When ordered Zr₀.₂₅Ti₀.₇₅NCl [Cmm2] is calculated with PBE+D3(BJ), the unit cell volume (24 atoms) is 414.6 Å³. We ran HSE06 on Nb7Cu [P4/mmm] and found that its conventional cell volume (Z = 1) is 138.0 Å³.